Calculated properties

crystal & space group & theory & result \\
\hline
ZrPd5In & P4/mmm, tetragonal & DFT-HSE06 & volume of the unit cell 121.3 Å³; number of atoms in the cell 7 \\
NbB & Fm-3m, cubic & DFT-HSE06 & volume of the unit cell (8 atoms) 96.52 Å³ \\
C3H5ClN4O4 & P2_1/c, monoclinic & r2SCAN+rVV10 & volume of the unit cell 704.5 Å³; number of atoms in the cell 68 \\
Ca7Al3N2 & Cmmm, orthorhombic & DFT-r2SCAN & volume of the unit cell (Z = 2) 572.2 Å³; volume per atom 23.84 Å³ \\